compound & symmetry & system & method & remark & result \\
\hline
PSeCl & P3m1 & keeping the AsSeCl lattice & HSE03 & - & calculated lowest direct bandgap 1.499 eV \\
BaMg2Ge2 & I4/mmm & - & r2SCAN & - & lightness (L*) 75; redness (a*) 1; b* -1; CIELAB chroma C* 2 \\
(100) In$_{4}$AlSb$_{5}$ surface & I$\bar{4}$m2 & 6.9-Å-thick slab & BEEF-vdW & doubtful: it includes the strain energy of another functional's geometry & specific surface energy 0.43 J m-2 \\
ScFeSi & I4/mmm & - & r2SCAN & - & imaginary part of the interband dielectric function at 0.5 eV 57; imaginary part of the interband dielectric function at 0.75 eV 37; imaginary part of the interband dielectric function at 1 eV 28; imaginary part of the interband dielectric function at 1.25 eV 27; imaginary part of the interband dielectric function at 1.5 eV 23; imaginary part of the interband dielectric function at 2 eV 15 \\
YPd7Zn5 & Imm2 & - & r2SCAN & - & lightness (L*) 80; redness (a*) 0.00; b* 3; CIELAB chroma C* 3 \\
RbLaIn2Cl6 & R3 & - & r²SCAN+rVV10 & - & rubidium electric field gradient (V$_{zz}$) 3.80 ×10²¹ V/m²; asymmetry parameter η of the Rb EFG tensor 0.00; unsigned quadrupole coupling constant (QCC) of Rb 12.3 MHz; max. NQR freq. (Rb) 6.13 MHz; lanthanum electric field gradient (V$_{zz}$) 4.12 ×10²¹ V/m²; asymmetry parameter η of the La EFG tensor 0.00 \\
B3 magnesium sulfide & - & temperature: 300 & PET-OMAD, anharmonic (SCPH), on a structure that the potential relaxed and DFT didn't & - & anharmonicity score at 300 K for classical nuclei from SCPH with an ML potential 0.23 \\
Y$_{4}$AsP$_{2}$S & P2/m & - & r2SCAN & - & ħω_p 4.0 eV; Fermi velocity v$_{F}$ (rms) 0.82 ×10⁶ m/s; N(E$_{F}$) for both spins 0.21 per eV per atom; Eliashberg coupling constant λ 0.19; electron–phonon transport coupling constant λ$_{tr}$ 0.23; phonon energy ħω where cumulative λ$_{tr}$(ω) reaches λ$_{tr}$/2 22 meV \\
Co4NiRhIr2 & P4/mmm & - & r2SCAN & - & hyperbolic bandwidth 0.00 eV; ⟨ε$_{2}$^inter⟩ (800–2500 nm) 56 \\
Bi$_{4}$Te$_{5}$Se & C2/m & - & r²SCAN+rVV10 & - & bandgap calculated with spin–orbit coupling (SOC) 0.00 eV \\
delafossite YCuO2 & R-3m & interstitial O, in the growth that favours it most & r²SCAN with HSE06 band edges & further charges may be stable & formation energy ΔE$_{f}$ with the Fermi level at the center of the bandgap 0.72 eV \\
La3In4Ge2 & C2/m & - & OFR2 & - & DOS near E$_{F}$ (about ±0.2 eV) 0.380 states/eV per atom \\
ZrTiSi4 & P-1 & +4.5% shear strain between [100] and [010] & HSE06 & - & calculated E$_{gap}$ 0.00 eV \\
C$_{8}$H$_{7}$BrO$_{2}$Ru & P$\bar{1}$ & - & r²SCAN+rVV10 shifted to the HSE06 gap & - & direct absorption onset at α = 1 μm⁻¹ 3.88 eV; calculated blueshift of the absorption onset from the bandgap 0.15 eV; direct absorption onset at α = 10 μm⁻¹ 4.67 eV; direct-transition absorption coefficient α(589 nm) 0.00 per μm; ideal solar cell efficiency for a 0.5 μm thick absorber with direct absorption only 0.2 % \\
Al$_{2}$C & P$\bar{3}$m1 & - & r2SCAN & - & distance between the nearest aluminum and carbon atoms 2.06 Å \\
gallium(III) sulfide & Imm2 & conduction electrons & HSE06 + spin-orbit coupling & - & S at carrier concentration 1e+18 cm⁻³ and T = 300 K -323 uV/K; S at carrier concentration 1e+19 cm⁻³ and T = 300 K -144 uV/K; S at carrier concentration 1e+20 cm⁻³ and T = 300 K -41 uV/K \\